Calculated properties

rev-vdW-DF2 predicts that Sn2TeS6 (space group P-31m, #162) has an enthalpy of formation of -0.35 eV/atom. DFT-r2SCAN predicts that Ga3Nb5 (space group I4/mcm, #140) has a rigidity modulus of 98.6 GPa, a Young modulus of 249 GPa, a Poisson's ratio σ of 0.26, a density of 8.27 g/cm^3, a bulk modulus of elasticity of 176 GPa and an elastic anisotropy index Aᵁ of 0.09. DFT-r2SCAN predicts that BiSn4Co (space group C2/c, #15) has a bandgap calculated with spin–orbit coupling (SOC) of 0.00 eV. r2SCAN+rVV10 predicts that amorphous Ta16Nb12.6O71.4 (remark: a learned potential made the glass; this method failed its lab check; its conductivities tend to be low) has an Allen–Feldman κ at 600 K of 0.804 W/m-K. DFT-r2SCAN predicts that Mg2ScLa9 (space group P4/mmm, #123) has a 11 component of the elastic stiffness tensor in Voigt notation of 46.7 GPa, a 12 component of the elastic stiffness tensor in Voigt notation of 18.7 GPa, a 13 component of the elastic stiffness tensor in Voigt notation of 18.0 GPa, a 33 component of the elastic stiffness tensor in Voigt notation of 47.9 GPa, a 44 component of the elastic stiffness tensor in Voigt notation of 22.6 GPa and a 66 component of the elastic stiffness tensor in Voigt notation of 23.6 GPa. r2SCAN+U predicts that ZrCr2Ba3O9 (space group C2, #5) has an electric field gradient Vzz at Cr of -4.95 ×10²¹ V/m², an asymmetry parameter of the electric field gradient at Cr of 0.63, a Cr quadrupolar coupling constant CQ (absolute value) of 18.0 MHz, a highest pure quadrupole resonance frequency of chromium of 9.56 MHz, an electric field gradient Vzz at Zr of 1.94 ×10²¹ V/m² and an asymmetry parameter of the electric field gradient at Zr of 0.35. DFT-r2SCAN gives quartz-type BAsO4 (space group P3121) (at 300 K) a cubic force at classical thermal amplitudes (% of harmonic) of 14, a four-phonon percentage of the total scattering rate of heat-carrying phonons of 15 and an off-diagonal contribution to lattice thermal conductivity in percent of 3. DFT-r2SCAN predicts that double perovskite MgLa2GeO6 has an electronic part of the relative permittivity (εel) of 4.38, an ε_ion of 21.4, a refractive index n of 2.09, a linear birefringence of 0.040, a sub-gap reflectivity R of 0.125 and an optical polarizability of 14.8 Å³ per formula unit. r2SCAN+U gives CaCrO5P (space group C2/c, #15) a root-mean-square displacement of calcium atoms along a at 298 K of 0.105 angstrom, a √⟨u_b²⟩ of Ca at 298 K of 0.067 angstrom, a 298 K rms displacement ⟨u_c²⟩^(1/2) of calcium atoms of 0.151 angstrom, a root-mean-square displacement of chromium atoms along a at 298 K of 0.062 angstrom, a √⟨u_b²⟩ of Cr at 298 K of 0.062 angstrom and a 298 K rms displacement ⟨u_c²⟩^(1/2) of chromium atoms of 0.057 angstrom. DFT-r2SCAN predicts that Y3Co8Cu (space group R3m) has a d ln M/d ln V of 0.87 and a bulk modulus of elasticity of 123 GPa. GAM gives Al2CuRh (space group P4/mmm, #123) an enthalpy of formation of -0.62 eV/atom. HSE12 gives BiLaO4 (space group C2/c, #15) a calculated minimum direct energy gap of 3.134 eV. r2SCAN + spin-orbit coupling predicts that TlKH2Cl4 (space group I422, #97) has an Eg (r2SCAN+SOC) of 3.94 eV. r2SCAN+rVV10 predicts that C15H13CdN3O5S (space group P-1, #2) has a mean atoms-in-molecules (AIM) basin volume for N of 13.3 Å^3, a mean atoms-in-molecules (AIM) basin volume for H of 5.3 Å^3, a mean atoms-in-molecules (AIM) basin volume for Cd of 15.1 Å^3, a mean atoms-in-molecules (AIM) basin volume for C of 10.2 Å^3, a mean atoms-in-molecules (AIM) basin volume for O of 17.1 Å^3 and a mean atoms-in-molecules (AIM) basin volume for S of 3.7 Å^3. DFT-HSE06 predicts that Cs2SiCl5I (space group I4mm, #107) has a lowest ω_opt(Γ) (< 0 if imaginary) of 32.11 cm^-1. r2SCAN+rVV10 gives SnS2 (space group R-3m) a ⟨q_Bader⟩(Sn) of 1.69 e and a ⟨q_Bader⟩(S) of -0.85 e. DFT-HSE06 gives Mn2MgTe4 (space group Fd-3m, #227) a calculated energy gap for one spin direction of 1.75 eV. r2SCAN+rVV10 predicts that In2IrSr (space group Cmcm, #63) has an enthalpy of formation of -0.51 eV/atom. r2SCAN+rVV10 gives Bi2PdCa (space group P4/nmm, #129) a Pd 4d orbital occupancy per atom of 9.4, an EF-referenced center of mass of the occupied Pd 4d partial DOS of -3.11 eV, a Bi 6s orbital occupancy per atom of 1.8, an EF-referenced center of mass of the occupied Bi 6s partial DOS of -10.99 eV, a Bi 6p orbital occupancy per atom of 3.6 and an EF-referenced center of mass of the occupied Bi 6p partial DOS of -2.64 eV. DFT-r2SCAN gives Mn2Ti6Hf (space group C2/m, #12) an enthalpy of formation of -0.05 eV/atom. DFT-r2SCAN gives IrYBa3O6 (space group R-3c, #167) (remark: without LO-TO splitting) a highest optical phonon frequency at Γ of 552 cm^-1. DFT-PBEsol predicts that Sc2S2Se (space group Immm, #71) (uniaxial strain ε = +1% along [001]) has a calculated VBM–CBM gap of 1.02 eV. r2SCAN+rVV10 predicts that KNaHfCl6 (space group P-31c) has a me* (∥ ab) of 11 m0 and a c-axis electron effective mass of 22 m0. r2SCAN, against HSE06's band edges gives interstitial S (S_{i}) in ZrHf3O8 (space group P-1, #2) a donor CTL below the CB minimum of 2.69 eV, an acceptor ionization energy of 3.13 eV and a depth of the defect's deepest level from the nearer band edge of 2.69 eV. DFT-r2SCAN gives CuPtLa2Ge2 (space group P-6m2, #187) a 11 component of the elastic stiffness tensor in Voigt notation of 165 GPa, a 12 component of the elastic stiffness tensor in Voigt notation of 88.4 GPa, a 13 component of the elastic stiffness tensor in Voigt notation of 54.4 GPa, a 33 component of the elastic stiffness tensor in Voigt notation of 123 GPa and a 44 component of the elastic stiffness tensor in Voigt notation of 39.3 GPa. r2SCAN+rVV10 predicts that LaSiTe3 (space group P21/c, #14) has a formation energy relative to the convex hull of 1 meV/atom, an energy of cohesion of 4.33 eV/atom, a density of 5.69 g/cm^3 and an E_form (SOC) of -1.008 eV/atom. r2SCAN+rVV10 predicts that Mg2LiKBr6 (space group C2/c, #15) has a hole effective mass along the a axis of 8.1 m0, a b-axis hole mass mh,b of 18 m0 and a hole effective mass mh* normal to the (001) plane of 19 m0. DFT-HSE06 predicts that MoCr2Na3O6 (space group C2/m, #12) has a calculated VBM–CBM gap of 3.14 eV. DFT-r2SCAN predicts that TiPd5Al (space group P4/mmm) has an incompressibility of 169 GPa. r2SCAN+rVV10 gives VS3 (space group P21/m, #11) a V/N of 17.1 Å3/atom. DFT-r2SCAN gives Pb3TiO5 (space group P21) an electron Fröhlich coupling constant of 2.63, an electron polaron stabilization energy of 119 meV, an effective mass of the electron polaron of 1.6 m0, a hole–LO-phonon Fröhlich coupling αh of 3.33, an E_bind of the hole polaron of 153 meV and a polaron-renormalized hole effective mass of 3.2 m0. DFT-r2SCAN predicts that TbAsSe (space group Pnma) (at 300 K) (remark: metallic, and in good metals electrons carry most of the heat; the lattice part leaves out scattering by electrons, so may be too high) has an a-axis lattice thermal conductivity of a single 100 nm grain of 2.0 W/m-K, a κL ∥ b (within one 100 nm grain) of 6.3 W/m-K and an intragrain lattice thermal conductivity along c for a grain size of 100 nm of 5.3 W/m-K.